Calculated properties

CuRh6Mn (space group P4/mmm, No. 123) by DFT (r2SCAN) → logarithmic volume derivative of the magnetic moment 0.87, hydrostatic bulk modulus 230 GPa
NiIrNa2 (space group R3m, No. 160) by r2SCAN+D3(BJ) → ΔHf 0.4 eV/atom
NaO2 (space group Pnnm, No. 58) by DFT (r2SCAN) → conduction-band effective mass 17.00 m_0
InGd2 (space group P6_3/mmc, No. 194) by hybrid DFT (HSE06) → computed band gap Eg 0.0 eV
AlCu2Ca8 (space group C2/m, No. 12) by DFT (r2SCAN) → ΔHf 0.0 eV/atom
Ga2InZn2 (space group I4/mmm, No. 139) by DFT (r2SCAN) → average Zn Bader charge -0.13 e, average In Bader charge 0.34 e, average Ga Bader charge -0.04 e
GeSe2F5 (space group C2/m, No. 12) by r2SCAN+rVV10 (remark: metallic, and in good metals electrons carry most of the heat) → K/μ 2.02, longitudinal wave speed cL 3.60 km s⁻¹, transverse sound velocity 1.96 km s⁻¹, mean sound speed 2.19 km s⁻¹, Debye temperature θD 259 K, theoretical minimum κL 0.66 W m⁻¹ K⁻¹
ordered Cs0.5Rb0.5PF4 (space group C2, No. 5) by DFT (PBEsol) (remark: without LO-TO splitting) → highest-frequency Γ mode without LO–TO splitting 766 cm^-1
TlAlMo2O8 (space group P-3m1) by DFT (r2SCAN) → lowest optical phonon frequency at Γ (imaginary shown as negative) -27.71 cm^-1
VOHF (space group P2_12_12_1, No. 19) by r2SCAN+U → average V Bader charge 1.57 e, average O Bader charge -1.34 e, average H Bader charge 0.60 e, average F Bader charge -0.83 e
InTlFr2Cl6 (space group Fm-3m, No. 225) by r2SCAN+rVV10 → energy offset between the first and second valence bands 1.16 eV
C12H12Br2CdN4O6 (space group Fdd2, No. 43) by r2SCAN+rVV10 → ΔHf -0.2 eV/atom
TaNbMn2 (space group P4/mmm) by DFT (r2SCAN) → ΔHf -0.1 eV/atom
Sr2B2O5 (space group P2_1/c, No. 14) by DFT (r2SCAN) (remark: without LO-TO splitting) → highest-frequency Γ mode without LO–TO splitting 1379 cm^-1
CuTlRbBr6 (space group P1, No. 1) by r2SCAN+rVV10 → convex hull distance ΔE_hull 46 meV per atom, cohesive energy per atom 2.62 eV/atom, volumetric mass density 4.66 g/cm³, DFT+SOC formation energy -0.809 eV/atom
UNI (space group P4/nmm, No. 129), sheet, number of layers: 2 by rVV10 → cleaving energy 0.4 J m-2
Ag2ZnSiO4 (space group Pc), +1.6% biaxial strain in the (001) plane by hybrid DFT (HSE06) → computed band gap Eg 2.3 eV
Ruddlesden-Popper SrLa2Al2O7 (space group I4/mmm), Si on Al's site by r2SCAN with HSE06 band edges (remark: further charges may be stable) → ε(+/0) − Ev 4.35 eV, Ec − ε(+/0) 0.02 eV
Al2ZnAu4Y (space group R-3m, No. 166) by DFT (r2SCAN) → R at λ = 450 nm 56 %, R at λ = 550 nm 61 %, R at λ = 633 nm 66 %, R at λ = 650 nm 69 %
CoVGe (space group Pnma, No. 62) by DFT (r2SCAN) → density of states at the Fermi energy 0.25 per eV per atom
C14H15ClN2O2S (space group P-1, No. 2) by r2SCAN+SOC → spin-orbit-induced spin splitting in the valence band 0.00 meV, valence-band spin-splitting coefficient α 0.00 eV Å, SOC-induced conduction-band spin splitting 0.00 meV, spin-splitting coefficient αCB 0.00 eV Å
Pd3AgNa4O8 (space group C2/m, No. 12) by DFT (r2SCAN) → mean-field critical temperature 100 K, Weiss temperature -85 K
scottyite (Cu2BaSi2O7), Ba 3d core level, reference: barium, in space group 229 by DFT (r2SCAN) → binding energy with respect to the top of the valence band 779.17 eV, shift in binding energy -1.33 eV, core-level shift excluding final-state screening -3.53 eV, relaxation contribution to the binding energy shift 2.20 eV
ZnSr2N2 (space group I4/mmm, No. 139) by HSE06+SOC → intrinsic thermopower at 900 K -347 uV/K